Simulation summary

cubic Cr-Ir compound Cr3Ir (Pm-3n, cubic) by DFT-r2SCAN → spin magnetic moment of Cr 2.04 μB
orthorhombic SmCrO3 by PBE0 (remark: 4f moments left out) → spin magnetic moment of Cr 2.40 μB
orthorhombic CrB by DFT (LDA) → spin magnetic moment of Cr 0.00 μB
Cr7C3 (Pnma) by BLYP → spin magnetic moment of Cr 0.00 μB
bcc Cr by BLYP → spin magnetic moment of Cr 1.17 μB; vs experiment: ordered moment 0.57 μB (bcc, for Cr, sinusoidal spin density wave)
Cr2SiO4 (Fddd) by LAK → spin magnetic moment of Cr 2.96 μB